Simulation summary

formula; symmetry; system; functional; calculated E_gap [eV]
NaO2PPtS2; Ima2; -; hybrid DFT (HSE06); 3.25
F6FeSr; R-3; -; AM05; 0.00
CsNiAsO4; R-3; -; hybrid DFT (HSE06); 4.77
B2NbV; Pmc2_1; -; r2SCAN+SOC; 0.00
As2CsCu2Rb3; Pm; -; hybrid DFT (HSE06); 1.63
AcCoO4Rb; P2_1/m; -; r2SCAN+U; 1.88
CaCr2O7; P2_1; -; DFT (r2SCAN); 2.54
rock-salt CTa; -; uniaxial strain ∥ [111]: -1.5%; hybrid DFT (HSE06); 0.00